Os₂LaB₂ (space group Fddd, No. 70), 189Os Mössbauer effect / r²SCAN / osmium isomer shift δ_IS (rel. to Ir-189 source) -0.88 mm/s
OsPaCrO₆ (space group P3̄1c, No. 163), 189Os Mössbauer effect / r²SCAN / osmium isomer shift δ_IS (rel. to Ir-189 source) 1.13 mm/s
BaOs2P2 (space group I4/mmm), 189Os Mössbauer spectrum / r²SCAN / osmium isomer shift δ_IS (rel. to Ir-189 source) 0.61 mm/s
OsCsOBr₄ (space group C2/m, No. 12), 189Os Mössbauer effect / r2SCAN+rVV10 / osmium isomer shift δ_IS (rel. to Ir-189 source) 0.28 mm/s
K2OsO4 (space group C2/m), 189Os Mössbauer spectrum / r²SCAN / osmium isomer shift δ_IS (rel. to Ir-189 source) -1.54 mm/s
OsNpPbO₆ (space group P3̄1c, No. 163), 189Os Mössbauer effect / r²SCAN / osmium isomer shift δ_IS (rel. to Ir-189 source) 0.07 mm/s